{"compound": "TaNO", "space_group": "C2/m", "method": "PET-MAD-S 1.6 (machine-learned potential)", "unit cell volume [Å³]": 322.0, "number of atoms in the cell": 24}
{"compound": "D022 NbPd3", "space_group": "I4/mmm, no. 139", "method": "LDA", "unit cell volume (Z = 2) [Å³]": 117.0}